Compound; Space group; Case; Functional; Result
CH5NO2; Pc; at 1 GPa; r2SCAN+D3(BJ); calculated Eg 4.92 eV
Sc3HfZn2; P4/mmm, no. 123; -; DFT (r2SCAN); "abs. cross section per particle volume (small sphere in water, 400–700 nm) 19 μm²/μm³; abs. cross section per particle volume (small sphere in water, 700–1350 nm) 7.6 μm²/μm³"